Simulation summary

Fm-3m Al(111) on C2/m NbAs2(001), fit 4 by r2SCAN+rVV10 => shortest distance across 2.69 Å, contact potential 0.0276 eV
film of cubic Co₂MnSi(110) on orthorhombic antiperovskite Sr₃SiO(100) by r2SCAN+rVV10 => shortest distance across 2.88 Å, interface dipole 2.52 eV